At the HSE06@PBE level, Ca$_2$SrP$_2$O$_8$ [R$\bar{3}$m] (+3.6% axial strain in the [0001] direction) shows a calculated min. direct gap of 7.341 eV.
Measurements on unstrained AlAs (F-43m) find a smallest direct gap of 3.0 eV (approximate). According to DFT (PBEsol), cubic aluminum arsenide ((110)-plane biaxial strain: -1.6%) has a calculated min. direct gap of 1.938 eV.